Calculated properties

TlCoCl3 [R-3c] | DFT-HSE06 | cell volume (hexagonal axes, Z = 6): 715.2 Å³ | volume per atom: 23.84 Å³
Ca5(BO3)3F [Cm] | LAK | unit cell volume: 456.1 Å³ | number of atoms in the cell: 36
SiSeS [P2_1/c] | optB86b-vdW | unit cell volume (Z = 4): 298.8 Å³
CuBr2 [C2/m] | r2SCAN+rVV10 | cell volume (12 atoms): 307.8 Å³
Hg7Se2Te5 [R3m] | PET-MAD-S 1.6 (machine-learned potential) | cell volume V (hexagonal axes, 42 atoms): 1423 Å³ | volume per atom: 33.88 Å³
W5Ru3 [Cmmm] | SCAN+rVV10 | volume of the unit cell (16 atoms): 238.3 Å³
Nb3MoN6 [Pmc2_1] | DFT-r2SCAN | volume of the conventional unit cell: 196.6 Å³ | number of formula units Z: 2 | volume per atom: 9.830 Å³
CaBi3 [Pm-3m] | r2SCAN+rVV10 | unit cell volume: 120.6 Å³ | number of atoms in the cell: 4
2H delafossite CuInO2 | PBEsol+U | volume of the unit cell (Z = 2): 109.6 Å³ | volume per atom: 13.70 Å³
InSbS3Se [P1] | DFT-HSE06 | volume of the conventional unit cell (6 atoms): 183.3 Å³ | volume per atom: 30.54 Å³
Heusler Co2MnGa [Fm-3m] | DFT-r2SCAN | cell volume: 183.2 Å³ | number of formula units Z: 4 | volume per atom: 11.45 Å³
Cs2NaCu3F12 [C2] | DFT-r2SCAN | unit-cell volume: 547.9 Å³ | number of atoms in the cell: 36 | volume per atom: 15.22 Å³